Compound  Symmetry  experiment  Method  Result
NbB  I4/mmm  NbB (Cmcm): density 7.5 g/cm³ (theoretical (X-ray) density)  LDA  D_calc 7.312 g/cm³; ⟨dNN⟩ 2.275 angstrom; average distance from Nb to its 6 nearest neighbors 2.275 angstrom
K2SO4  P-3m1  K2SO4 (arcanite, Pnma): density 2.663 g/cm³ (single crystal)  r2SCAN  D_calc 2.59 g/cm³; E_hull (compound itself excluded from the hull) 27 meV atom⁻¹; cohesive energy Ec 4.31 eV/atom
NH4CuCl3  P222  NH4CuCl3 (P21/c): density 2.42 g/cm³  r2SCAN+rVV10  D_calc 2.39 g/cm³; E_hull (compound itself excluded from the hull) 46 meV atom⁻¹; cohesive energy Ec 3.16 eV/atom
TiAlRbO4  P21/m  -  r2SCAN+rVV10  D_calc 3.88 g/cm³; cohesive energy Ec 6.03 eV/atom
Ti3Zn2O8  C2/m  ZnTi1.5O4 (alloy, spinel, Fd-3m): density 4.52 g/cm³ (X-ray density)  r2SCAN  D_calc 4.63 g/cm³; E_hull (compound itself excluded from the hull) 47 meV atom⁻¹; cohesive energy Ec 5.83 eV/atom
Na5Al4F17  Immm  -  r2SCAN  D_calc 2.82 g/cm³; E_hull (compound itself excluded from the hull) 71 meV atom⁻¹; cohesive energy Ec 4.84 eV/atom
InTlS2  C2/c  -  r2SCAN  D_calc 5.59 g/cm³; E_hull (compound itself excluded from the hull) 8 meV atom⁻¹; cohesive energy Ec 3.29 eV/atom
Mn2LiNaO5  P-1  -  r2SCAN+U  D_calc 3.89 g/cm³
CrV2LiH6  C2/m  -  r2SCAN  D_calc 3.78 g/cm³; cohesive energy Ec 3.02 eV/atom; DOS at the Fermi level 0.139 per eV per atom
Pd2AuHg  I4/mmm  -  r2SCAN  D_calc 15.06 g/cm³; cohesive energy Ec 3.23 eV/atom; DOS at the Fermi level 0.226 per eV per atom
MnRb3O4  Cmc21  -  PBE  D_calc 3.70 g/cm³; cohesive energy Ec 4.02 eV/atom
Sr2P2Se6  P21/c  -  r2SCAN+rVV10  D_calc 4.43 g/cm³; E_hull (compound itself excluded from the hull) -154 meV atom⁻¹; cohesive energy Ec 3.86 eV/atom